With r2SCAN+rVV10, we obtain for GdOCl (gadolinium oxychloride) [No. 129] a bulk modulus of 88 GPa.